Computed values

NaLi2Mg2SbO6 [C2/m] was studied in r2SCAN, where its mean electron effective mass equals 0.48 electron masses. Within PBEsol, LuWN3 [P21/m] is found to have a mean electron effective mass of 0.43 electron masses.